Computed values

Calculations on CaMgSeTe in R3m with revPBE+D3(BJ) yield a unit cell volume (hexagonal axes) of 301.8 Å³ and a number of formula units Z of 3.
Calculations on Ni₃Co₃FePt in #99 with MACE-MPA-0 (machine-learned potential) yield a unit-cell volume of 94.33 Å³, a number of formula units Z of 1 and a volume per atom of 11.79 Å³.
Calculations on Mo₂Ca₂SrBa₃O₁₂ in #115 with r2SCAN yield a volume of the conventional unit cell of 291.6 Å³ and a number of atoms in the cell of 20.
Calculations on Zn₂CaCs₂Se₃S in #8 with r2SCAN yield a volume of the unit cell of 523.4 Å³, a number of atoms in the cell of 18 and a volume per atom of 29.08 Å³.
Calculations on PdNi₂MgN in #123 with r2SCAN yield a unit-cell volume of 58.15 Å³ and a number of atoms in the cell of 5.
With MACE-MPA-0 (machine-learned potential), we obtain for MoCrBiAgO₈ in #82 a volume of the conventional unit cell of 329.3 Å³ and a number of atoms in the cell of 24.
Calculations on ruthenium tetraoxide in #121 with vdW-DF3-opt2 yield a unit-cell volume of 152.4 Å³, a number of formula units Z of 2 and a volume per atom of 15.24 Å³.
With SevenNet-l3i5 (machine-learned potential), we obtain for SnGe4C in C2 a volume of the unit cell of 491.9 Å³ and a number of formula units Z of 4.
With LDA, we obtain for YCs₃Br₆ in #225 a cell volume (Z = 4) of 1678 Å³.
Calculations on NH4In8(PH4)I10 in Pm with r2SCAN+rVV10 yield a unit-cell volume (28 atoms) of 777.0 Å³.
With r2SCAN, we obtain for SnOsTaLi in #216 a unit cell volume of 252.5 Å³, a number of atoms in the cell of 16 and a volume per atom of 15.78 Å³.
With BEEF-vdW, we obtain for AlIn₅As₃Sb₃ in #38 (remark: doubtful: this method may have relaxed the cell to another structure than the given one) a cell volume (24 atoms) of 649.9 Å³.
With r2SCAN+rVV10, we obtain for Ce₃PbTl₃Se₈ in #166 a volume of the unit cell (hexagonal axes, 45 atoms) of 1417 Å³.
With r2SCAN, we obtain for Na2LiInF6 in Fm-3m a volume of the conventional unit cell of 519.1 Å³ and a number of formula units Z of 4.
With r2SCAN+D3(BJ), we obtain for AuSrSi in #119 a unit-cell volume (12 atoms) of 287.0 Å³.
Calculations on AuLiSi₂ in #187 with PBEsol yield a volume of the conventional unit cell of 117.0 Å³ and a number of atoms in the cell of 4.
With r2SCAN+D3(BJ), we obtain for SnHgSe2 in R3m a volume of the conventional unit cell (hexagonal axes) of 362.3 Å³, a number of formula units Z of 3 and a volume per atom of 30.19 Å³.
With PBEsol, we obtain for MgBeGe2P4 in I-4 a unit cell volume (16 atoms) of 312.6 Å³.
With PBEsol, we obtain for Sr₂Pd₄As₃Pb in #115 a cell volume of 206.4 Å³ and a number of atoms in the cell of 10.
Calculations on SnPtCa in #62 with r2SCAN yield a unit cell volume of 268.6 Å³ and a number of atoms in the cell of 12.
With PBEsol, we obtain for Na2SnSe3 in P-1 a unit-cell volume (Z = 2) of 316.4 Å³.
With HSE06, we obtain for AlNi₂ in #36 a volume of the unit cell (12 atoms) of 139.9 Å³.
With LDA, we obtain for Ag₂BiAsSnS₆ in #149 a volume of the unit cell (11 atoms) of 226.3 Å³.
With PET-OMat-S (machine-learned potential), we obtain for MgRbSbI₆ in #149 a conventional cell volume (Z = 1) of 431.5 Å³.
With HSEsol, we obtain for CaNaBrCl₄ in #62 a cell volume of 834.1 Å³ and a number of formula units Z of 4.
With MACE-MPA-0 (machine-learned potential), we obtain for Zr₂HfGe₂ in #156 a volume of the conventional unit cell of 225.4 Å³ and a number of atoms in the cell of 10.
With r2SCAN, we obtain for NbZnAgO₄ in #82 a conventional cell volume of 230.6 Å³ and a number of atoms in the cell of 14.
Calculations on zinc zirconate in #62 with PBEsol yield a volume of the conventional unit cell (20 atoms) of 226.9 Å³.
Calculations on dimanganese boride in #140 with SevenNet-0 (machine-learned potential) yield a conventional cell volume (Z = 4) of 105.5 Å³.
With r2SCAN, we obtain for ZrAl₂BaO₆ in #155 a unit cell volume (hexagonal axes) of 324.8 Å³, a number of formula units Z of 3 and a volume per atom of 10.83 Å³.
Calculations on tin(II) oxide in #31 with PET-MAD-S 1.6+D3(BJ) (machine-learned potential) yield a cell volume of 77.19 Å³ and a number of formula units Z of 2.
With r2SCAN+U, we obtain for AgFe₃S₂O₁₄H₆ in #166 a unit cell volume (hexagonal axes) of 773.8 Å³ and a number of formula units Z of 3.